At the DFT-LDA level, Zn4Se2TeS (space group I-42m) shows a conventional cell volume of 351.8 Å³ and a number of atoms in the cell of 16.
According to SOGGA, Hg$_4$Mg$_3$Se$_2$Te$_5$ (space group R3m) has a volume of the unit cell (hexagonal axes, 42 atoms) of 1337 Å³ and a volume per atom of 31.84 Å³.
According to rVV10, C$_{12}$H$_{16}$CdN$_2$Te$_8$ (space group C2/m) has a volume of the conventional unit cell of 1303 Å³ and a number of atoms in the cell of 78.
At the MACE-MPA-0 (machine-learned potential) level, InAlP$_2$ (space group Cm) shows a conventional cell volume of 376.9 Å³ and a number of formula units Z of 4.